Simulation summary

Ba3 Mo2 O9 (space group R-3c, no. 167), at 300 K by r2SCAN => cubic anharmonic force as a percentage of the harmonic force at classical thermal displacements 16, 100 × τ_4ph⁻¹/τ_total⁻¹ for heat-carrying modes 24, percentage of lattice thermal conductivity from wave-like tunnelling 38
Ag1 Te2 Y1 (space group P-42_1m, no. 113), at 300 K by r2SCAN+rVV10 => cubic anharmonic force as a percentage of the harmonic force at classical thermal displacements 23, 100 × τ_4ph⁻¹/τ_total⁻¹ for heat-carrying modes 13, percentage of lattice thermal conductivity from wave-like tunnelling 15
MnGe2F6 (space group P21/c), at 300 K by r2SCAN+U => cubic anharmonic force as a percentage of the harmonic force at classical thermal displacements 23, 100 × τ_4ph⁻¹/τ_total⁻¹ for heat-carrying modes 24, percentage of lattice thermal conductivity from wave-like tunnelling 37
mixed-valence perovskite CsAuBr3, at 300 K by r2SCAN+rVV10 => cubic anharmonic force as a percentage of the harmonic force at classical thermal displacements 24, 100 × τ_4ph⁻¹/τ_total⁻¹ for heat-carrying modes 25, percentage of lattice thermal conductivity from wave-like tunnelling 23